Computed values

a-Zr0.9Sc0.1O1.95/GaN interface by dielectric-dependent PBE0 (remark: a learned potential made the glass) -> calculated insulator bandgap E_g 5.62 eV
a-AlTaO4/ML MoS2 interface by dielectric-dependent PBE0 (remark: a learned potential made the glass; this method failed its lab check) -> calculated insulator bandgap E_g 6.361 eV
a-Y0.7Ta0.3O1.31N0.33/ML MoS2 interface by dielectric-dependent PBE0 (remark: a learned potential made the glass; this method failed its lab check) -> calculated insulator bandgap E_g 4.921 eV
a-Hf0.6Ta0.4O1.6N0.4/GaN interface by dielectric-dependent PBE0 (remark: a learned potential made the glass) -> calculated insulator bandgap E_g 4.42 eV